Hg2Zn5S4Se3 (space group R3m); Stillinger-Weber (force field); volume of the conventional unit cell (hexagonal axes, 42 atoms) 946.1 Å³